{"compound": "NbSbSe4", "space_group": "P21/m", "method": "r2SCAN+rVV10", "unit cell volume [Å³]": 304.0, "number of formula units Z": 2}
{"compound": "Mg5SrSb4", "space_group": "P-3m1", "method": "PET-OMat-S+D3(BJ) (machine-learned potential)", "conventional cell volume (10 atoms) [Å³]": 273.1, "volume per atom [Å³]": 27.31}
{"compound": "CdNi4Ca4", "space_group": "C2/m", "method": "HISS", "cell volume V [Å³]": 383.4, "number of atoms in the cell": 18}
{"compound": "Sc2YN3", "space_group": "P-3m1", "method": "r2SCAN+rVV10", "unit-cell volume [Å³]": 74.28, "number of formula units Z": 1}
{"compound": "TiSc2BaO6", "space_group": "R32", "method": "MACE-MPA-0 (machine-learned potential)", "volume of the conventional unit cell (hexagonal axes, Z = 3) [Å³]": 409.7}
{"compound": "AgSb", "space_group": "I41/amd", "method": "r2SCAN-L", "conventional cell volume (8 atoms) [Å³]": 183.8, "volume per atom [Å³]": 22.98}
{"compound": "Sr3TaSb3O", "space_group": "Pnma", "method": "r2SCAN+rVV10", "unit cell volume (Z = 4) [Å³]": 1031}
{"compound": "HfCu", "space_group": "Pm-3m", "method": "r²SCAN", "unit cell volume [Å³]": 33.13, "number of formula units Z": 1}
{"compound": "Sr16V8O31", "space_group": "P1", "method": "r2SCAN+U", "cell volume V (55 atoms) [Å³]": 747.5, "volume per atom [Å³]": 13.59}
{"compound": "TiZrHfN3", "space_group": "C2", "method": "GGA-PBEsol", "cell volume (Z = 2) [Å³]": 131.0}
{"compound": "Ni2CuPt6WMo2", "space_group": "Cmmm", "method": "r²SCAN", "unit-cell volume (Z = 2) [Å³]": 339.9, "volume per atom [Å³]": 14.16}
{"compound": "ZnBa2S3", "space_group": "Pnma", "method": "PET-OMat-S (machine-learned potential)", "volume of the unit cell [Å³]": 660.7, "number of atoms in the cell": 24, "volume per atom [Å³]": 27.53}
{"compound": "Ca2As", "space_group": "I4/mmm", "method": "PET-OMat-S (machine-learned potential)", "volume of the unit cell [Å³]": 331.5, "number of atoms in the cell": 12, "volume per atom [Å³]": 27.62}
{"compound": "cubic germanium telluride", "space_group": "Fm-3m", "method": "PET-OMat-S (machine-learned potential)", "cell volume [Å³]": 216.1, "number of formula units Z": 4}
{"compound": "HfZr2Sn4Sb2", "space_group": "C2", "method": "r²SCAN", "unit-cell volume (Z = 2) [Å³]": 407.2, "volume per atom [Å³]": 22.62}
{"compound": "ordered Zn0.25Hg0.75S", "space_group": "Cm", "method": "GGA-PBE", "cell volume [Å³]": 405.3, "number of atoms in the cell": 16}
{"compound": "WVO5", "space_group": "Amm2", "method": "HISS", "conventional cell volume [Å³]": 172.3, "number of formula units Z": 2}
{"compound": "Au2CuAg2", "space_group": "I4mm", "method": "GGA-PBEsol", "unit cell volume [Å³]": 157.4, "number of formula units Z": 2}
{"compound": "Al2TaTi3C2", "space_group": "P3m1", "method": "GGA-PBEsol", "unit-cell volume (Z = 1) [Å³]": 109.7}
{"compound": "Na2CsSbSeS3", "space_group": "Cm", "method": "r²SCAN", "unit cell volume [Å³]": 494.6, "number of formula units Z": 2, "volume per atom [Å³]": 30.91}
{"compound": "CuLiSe", "space_group": "P4/nmm", "method": "r²SCAN", "volume of the conventional unit cell [Å³]": 94.74, "number of atoms in the cell": 6}
{"compound": "Y2GaAu", "space_group": "Amm2", "method": "GGA-PBEsol", "unit-cell volume (Z = 2) [Å³]": 184.4}
{"compound": "InSc2N3", "space_group": "I4/mmm", "method": "GGA-PBE", "cell volume [Å³]": 143.7, "number of formula units Z": 2}
{"compound": "Ga4AsP2Sb", "space_group": "I-4", "method": "BEEF-vdW", "unit cell volume [Å³]": 382.2, "number of formula units Z": 2, "volume per atom [Å³]": 23.89}